At the r2SCAN meta-GGA level, Na₃CoMn₃S₈ (No. 166) shows a volume of the unit cell (hexagonal axes, 45 atoms) of 838.3 Å³. According to MACE-MPA-0 (machine-learned potential), WC-type VN has a unit cell volume (Z = 1) of 17.51 Å³. According to optB88-vdW, W2MnSe4Te2 (P3m1) (remark: not the ground state) has a unit cell volume (9 atoms) of 206.3 Å³. According to DFT (PBEsol), FeNi₂ (No. 65) has a conventional cell volume (12 atoms) of 127.9 Å³.